Computed values

GGA-PBE run on CsTl4I5 in C2/m finished: unit cell volume (40 atoms) = 1833 Å³
GGA-PBE run on rhombohedral Li6MoO6 in R-3 finished: cell volume V (hexagonal axes, 39 atoms) = 387.7 Å³, volume per atom = 9.940 Å³
r2SCAN+rVV10 run on orthorhombic ScPt2In2 in Pmmn finished: volume of the unit cell = 199.0 Å³, number of formula units Z = 2
SCAN+rVV10 run on monoclinic MgCu2SiSSe3 in Cm finished: unit cell volume = 331.2 Å³, number of atoms in the cell = 16
WC run on cubic AuGaAl in F-43m finished: conventional cell volume (Z = 4) = 223.4 Å³
r²SCAN run on Ta3VWCr in Imm2 finished: unit cell volume = 379.0 Å³, number of atoms in the cell = 24
SevenNet-l3i5 (machine-learned potential) run on orthorhombic Rb2Se3 in Cmc2_1 finished: cell volume = 720.2 Å³, number of atoms in the cell = 20
GGA-PBEsol run on rhombohedral Na5HCl4 in R-3m finished: unit-cell volume (hexagonal axes, 30 atoms) = 620.3 Å³, volume per atom = 20.68 Å³